Computed values

SrCdAsH in P63mc, for T = 300 K by r2SCAN → a-axis lattice thermal conductivity of a single 100 nm grain 2.4 W/mK, single-grain lattice thermal conductivity κl (b axis, 100 nm grain) 2.4 W/mK, c-axis lattice thermal conductivity of a single 100 nm grain 1.6 W/mK
Bi3Se4Br in C2/m, for T = 300 K by r2SCAN+rVV10 → a-axis lattice thermal conductivity of a single 100 nm grain 0.42 W/mK, single-grain lattice thermal conductivity κl (b axis, 100 nm grain) 1.2 W/mK, c-axis lattice thermal conductivity of a single 100 nm grain 0.49 W/mK
magnesium tantalate (MgTa2O6) in Pbcn, for T = 600 K by r2SCAN → a-axis lattice thermal conductivity of a single 100 nm grain 2.2 W/mK, single-grain lattice thermal conductivity κl (b axis, 100 nm grain) 2.4 W/mK, c-axis lattice thermal conductivity of a single 100 nm grain 3.7 W/mK
CaAlO(BO3) in Ccc2, at 600 K by r2SCAN → a-axis lattice thermal conductivity of a single 100 nm grain 1.8 W/mK, single-grain lattice thermal conductivity κl (b axis, 100 nm grain) 1.4 W/mK, c-axis lattice thermal conductivity of a single 100 nm grain 2.6 W/mK
MnFeTi(PO4)3 in R3c, for T = 600 K by r2SCAN+U → a-axis lattice thermal conductivity of a single 100 nm grain 1.7 W/mK, single-grain lattice thermal conductivity κl (b axis, 100 nm grain) 1.7 W/mK, c-axis lattice thermal conductivity of a single 100 nm grain 1.5 W/mK
Li3LaBi2 intermetallic in P-3m1, for T = 300 K by r2SCAN → a-axis lattice thermal conductivity of a single 100 nm grain 2.8 W/mK, single-grain lattice thermal conductivity κl (b axis, 100 nm grain) 2.8 W/mK, c-axis lattice thermal conductivity of a single 100 nm grain 1.9 W/mK
strontium silver gold oxide (Sr2AgAuO4) in C2/m, for T = 300 K by r2SCAN → a-axis lattice thermal conductivity of a single 100 nm grain 5.5 W/mK, single-grain lattice thermal conductivity κl (b axis, 100 nm grain) 3.5 W/mK, c-axis lattice thermal conductivity of a single 100 nm grain 3.5 W/mK
SrNiSi2O6 in C2/c, for T = 600 K by r2SCAN+U → a-axis lattice thermal conductivity of a single 100 nm grain 2.5 W/mK, single-grain lattice thermal conductivity κl (b axis, 100 nm grain) 2.2 W/mK, c-axis lattice thermal conductivity of a single 100 nm grain 3.8 W/mK
SrAl2TeO6 in C2/c, for T = 300 K by r2SCAN → a-axis lattice thermal conductivity of a single 100 nm grain 3.6 W/mK, single-grain lattice thermal conductivity κl (b axis, 100 nm grain) 3.0 W/mK, c-axis lattice thermal conductivity of a single 100 nm grain 4.3 W/mK
thulium copper tungsten oxide (TmCuW2O8) in P2/c, for T = 300 K by r2SCAN → a-axis lattice thermal conductivity of a single 100 nm grain 2.2 W/mK, single-grain lattice thermal conductivity κl (b axis, 100 nm grain) 1.0 W/mK, c-axis lattice thermal conductivity of a single 100 nm grain 1.6 W/mK
cesium selenide (Cs2Se3) in Cmc21, for T = 300 K by r2SCAN+rVV10 → a-axis lattice thermal conductivity of a single 100 nm grain 0.49 W/mK, single-grain lattice thermal conductivity κl (b axis, 100 nm grain) 0.51 W/mK, c-axis lattice thermal conductivity of a single 100 nm grain 0.37 W/mK
potassium europium double molybdate (KEuMo2O8) in P-1, for T = 600 K by r2SCAN → a-axis lattice thermal conductivity of a single 100 nm grain 1.1 W/mK, single-grain lattice thermal conductivity κl (b axis, 100 nm grain) 1.1 W/mK, c-axis lattice thermal conductivity of a single 100 nm grain 0.83 W/mK
Ba2Cu2NiF12 in P-1, at 600 K by r2SCAN+U → a-axis lattice thermal conductivity of a single 100 nm grain 1.1 W/mK, single-grain lattice thermal conductivity κl (b axis, 100 nm grain) 1.1 W/mK, c-axis lattice thermal conductivity of a single 100 nm grain 0.93 W/mK
lutetium scandium oxide (Lu15ScO24) in C2, for T = 300 K by r2SCAN → a-axis lattice thermal conductivity of a single 100 nm grain 4.6 W/mK, single-grain lattice thermal conductivity κl (b axis, 100 nm grain) 4.8 W/mK, c-axis lattice thermal conductivity of a single 100 nm grain 4.8 W/mK
NiGa2GeO6 in C2/c, at 600 K by r2SCAN+U → a-axis lattice thermal conductivity of a single 100 nm grain 4.6 W/mK, single-grain lattice thermal conductivity κl (b axis, 100 nm grain) 5.4 W/mK, c-axis lattice thermal conductivity of a single 100 nm grain 7.3 W/mK
indium gallium vanadium fluoride (InGaVF6) in P312, for T = 300 K by r2SCAN+U → a-axis lattice thermal conductivity of a single 100 nm grain 1.3 W/mK, single-grain lattice thermal conductivity κl (b axis, 100 nm grain) 1.3 W/mK, c-axis lattice thermal conductivity of a single 100 nm grain 0.46 W/mK
rubidium chromium sulfide (RbCr3S3) in P63/m, for T = 300 K by r2SCAN → a-axis lattice thermal conductivity of a single 100 nm grain 0.49 W/mK, single-grain lattice thermal conductivity κl (b axis, 100 nm grain) 0.49 W/mK, c-axis lattice thermal conductivity of a single 100 nm grain 6.9 W/mK
FePO4·H2O in C2/c, at 300 K by r2SCAN+U → a-axis lattice thermal conductivity of a single 100 nm grain 5.2 W/mK, single-grain lattice thermal conductivity κl (b axis, 100 nm grain) 4.7 W/mK, c-axis lattice thermal conductivity of a single 100 nm grain 4.2 W/mK
barium manganese titanium oxide (Ba4Mn3TiO12) in R-3m, for T = 600 K by r2SCAN+U → a-axis lattice thermal conductivity of a single 100 nm grain 2.2 W/mK, single-grain lattice thermal conductivity κl (b axis, 100 nm grain) 2.2 W/mK, c-axis lattice thermal conductivity of a single 100 nm grain 2.9 W/mK